Simulation summary

When Pb₆S₅Se (C2/m) is calculated with r2SCAN+rVV10, the vibrational entropy (50 K) is 121 J/(mol K), the vibrational entropy (100 K) is 260 J/(mol K), the vibrational entropy (200 K) is 444 J/(mol K), the vibrational entropy (298 K) is 558 J/(mol K), the vibrational entropy (600 K) is 764 J/(mol K) and the vibrational entropy (1000 K) is 917 J/(mol K).
We ran r2SCAN+U on ordered inverse spinel Mn₂O₄Ti and found that its vibrational entropy (50 K) is 7.0 J/(mol K), its vibrational entropy (100 K) is 30.1 J/(mol K), its vibrational entropy (200 K) is 87.5 J/(mol K), its vibrational entropy (298 K) is 137.2 J/(mol K), its vibrational entropy (600 K) is 244.3 J/(mol K) and its vibrational entropy (1000 K) is 329.7 J/(mol K). As measured, it has a standard entropy of 170.3 J/(mol K) (tetragonal, 298 K).